Calculated properties

orthorhombic AuLiPd (Imma), SL with (m, n) = (1, 1) by PBEsol+DMFT => electronic heat capacity coefficient γ 2.364 mJ/(mol K²)